r2SCAN+U predicts that Cu2AlCrO4 (copper aluminum chromium oxide) [P-3m1] (at a temperature of 600 K) has a frequency below which phonons contribute 50% of κL in 100 nm grains of 179 1/cm and a frequency below which phonons contribute 90% of κL in 100 nm grains of 388 1/cm.
r2SCAN+rVV10 gives CuSeO3 [P21/c] (at a temperature of 600 K) a frequency below which phonons contribute 50% of κL in 100 nm grains of 55 1/cm and a frequency below which phonons contribute 90% of κL in 100 nm grains of 212 1/cm.
r²SCAN predicts that AgMnCr4Se8 (silver manganese chromium selenide) [F-43m] (at a temperature of 600 K) has a frequency below which phonons contribute 50% of κL in 100 nm grains of 42 1/cm and a frequency below which phonons contribute 90% of κL in 100 nm grains of 116 1/cm.
r²SCAN predicts that AgAlCr4S8 (silver aluminum chromium sulfide) [F-43m] (at a temperature of 300 K) has a frequency below which phonons contribute 50% of κL in 100 nm grains of 68 1/cm and a frequency below which phonons contribute 90% of κL in 100 nm grains of 212 1/cm.